Calculated properties

Sc2MgNi2 in Immm
functional: DFT-r2SCAN
states at the Fermi level: 0.73 per eV per atom

Sc5Ti in Cmmm, no. 65
functional: DFT-r2SCAN
states at the Fermi level: 0.89 per eV per atom

Ag5Br7 in P-1
functional: r²SCAN+rVV10
states at the Fermi level: 0.57 per eV per atom

Ag5Cu2F12 in Cm
functional: r²SCAN+U
states at the Fermi level: 0.25 per eV per atom